HSE06 gives a neutral Ca-on-Pd antisite in Ca$_{2}$Pd$_{3}$Si in R$\bar{3}$m, no. 166 (24-atom cell) a DOS near E$_{F}$ (about ±0.4 eV) of 0.310 states/eV per atom.

SOGGA predicts that a neutral vacant Hf site in HfNbRh$_{6}$ in P4/mmm, no. 123 (32-atom cell) has a DOS near E$_{F}$ (about ±0.4 eV) of 0.922 states/eV per atom.

r²SCAN+SOC predicts that a neutral vacant Ru site (next to 3 In and 6 La) in InLaRu in P31m, no. 157 (27-atom cell) has a DOS near E$_{F}$ (about ±0.4 eV) of 0.754 states/eV per atom.

HSE06 gives AgS$_{4}$SnTi in Imma, no. 74 a DOS near E$_{F}$ (about ±0.4 eV) of 0.224 states/eV per atom.